PET-OMAD-S (machine-learned potential) gives Pb3GeO8 (space group Immm, No. 71) an ω_max(Γ) of the simulation cell of 660.8 cm⁻¹ and a mixing enthalpy with respect to P42/mnm PbO2 and P42/mnm GeO2 of 56.23 meV atom⁻¹.
PET-OMAD-S (machine-learned potential) predicts that Al3Pb (space group Pm-3m, No. 221) has an ω_max(Γ) of the simulation cell of 188.3 cm⁻¹.